Computed values

SrCaIrGaO6 in Cm, -2% uniaxial strain along [001] by r2SCAN → net magnetic moment μ 0.20 μB per atom
double perovskite TiZnLa2O6 by r2SCAN → net magnetic moment μ 0.00 μB per atom
(100) CrK2FrO4 surface in #121, 15.9 Å slab by HSE06 → net magnetic moment μ 0.12 μB per atom
BiCoMg14 in #187 by r2SCAN → net magnetic moment μ 0.00 μB per atom
BiPbAlGaMgLi in #2 by r2SCAN → net magnetic moment μ 0.00 μB per atom
VTeSe4 in #12, nanosheet, 2 layers thick by r²SCAN+D3(BJ) → net magnetic moment μ 0.18 μB per atom
Cs2NaGdF6 in Fm-3m by r2SCAN → net magnetic moment μ 0.70 μB per atom
VTa2O6 in #136 by r²SCAN+U → net magnetic moment μ 0.00 μB per atom
V2NbO6 in #18 by r²SCAN+U → net magnetic moment μ 0.33 μB per atom
ScSbNi2O6 in #146, -1.5% (11-20) biaxial strain by EV93 (remark: not the ground state) → net magnetic moment μ 0.40 μB per atom
NiPt3Te8 in C2/m by r²SCAN+rVV10 → net magnetic moment μ 0.06 μB per atom
CoLiNaBr4 in #82 by r²SCAN+U+rVV10 → net magnetic moment μ 0.43 μB per atom